Simulation summary

## Hf2Ge (I4/mcm, No. 140)
PBEsol results
lowest zone-centre optic mode frequency (negative when imaginary): 94.67 1/cm

## Y2IrCu3Ga4 (P-4m2)
r²SCAN results
Bader partial charge averaged over Y sites: 1.75 e
Bader partial charge averaged over Ir sites: -1.31 e
Bader partial charge averaged over Cu sites: -0.57 e
Bader partial charge averaged over Ga sites: -0.12 e

## dicadmium stannate (Cd2SnO4) (C2/m, No. 12)
PBEsol results
remark: doubtful
one-third of the trace of the high-frequency dielectric tensor: 5.900
lattice thermal conductivity at 300 K, averaged over x, y and z: 5.138 W/mK
mean κ_lat of the monoisotopic crystal at T = 300 K: 5.182 W/mK
orientationally averaged refractive index in the long-wavelength limit: 2.429

## ordered AlSb0.5As0.5 (Pmn2_1, No. 31), (120) face
r2SCAN+rVV10 results
E_surf: 0.7 J m-2

## Mg3CuAl3Si2 (P-62m)
r²SCAN results
ħω_p: 4.45 eV
Fermi-surface rms average of vF: 6.53 ×10⁵ m/s
bulk resistivity × electron mean free path: 17.4 ×10⁻¹⁶ Ω m²
lowest plasma frequency ωp: 4.39 eV
maximum plasma energy ħω_p: 4.56 eV
electrical resistivity times electron mean free path (ρ·λ) for transport along the best axis: 16.9 ×10⁻¹⁶ Ω m²

## InSnF3 (Cm)
r2SCAN+rVV10 results
bulk modulus B0: 11 GPa

## CoPtCuAl6 (P4mm, No. 99)
r²SCAN results
calculated energy gap: 0.0 eV

## KYSnBr6 (P-31c, No. 163)
r2SCAN+rVV10 results
me* in the ab plane: 6.5 m₀
electron effective mass me* along the c direction: 9.6 m₀

## K4(H6TeO6)(P4O12)·2H2O (C2/c, No. 15), (11-1) face, H (out of HOP) termination above O (out of KH2O), O (out of TeO2), KH2 (out of KH2O), 2 O (out of HO3), OP (out of HOP), half a plane of H, H, K (out of KHO) and O, from the bulk band edges
r²SCAN results
surface electron affinity χ: 2.5 eV

## Y2Be2SiO7 (P-42_1m, No. 113)
r²SCAN results
frequency of the strongest Raman-active phonon: 922 1/cm
percentage of the total Raman spectral area in the strongest line: 15
scattering efficiency of the most intense Raman band: 12 ×10⁻⁹ per cm per sr
Raman scattering efficiency integrated over the whole spectrum: 82 ×10⁻⁹ per cm per sr
⟨ε∞⟩: 3.39

## Cs2CrCl4 (I4/mmm)
r2SCAN+U+rVV10 results
chromium 3d density of states at the Fermi energy per eV per chromium atom: 0.48
chlorine 3p density of states at the Fermi energy per eV per chlorine atom: 0.036

## CsTlSnS3 (P-1, No. 2)
r2SCAN+rVV10 results
E_hull: 9 meV per atom
atomisation energy per atom: 3.47 eV per atom
theoretical density: 4.75 g/cm3
E_form (SOC): -0.805 eV per atom